Simulation summary

r2SCAN meta-GGA run on Cd4Hg3ZnS8 in No. 6 finished: formation energy = -0.61 eV per atom
r2SCAN+U run on CuBe2O2F in No. 166 finished: formation energy = -2.54 eV per atom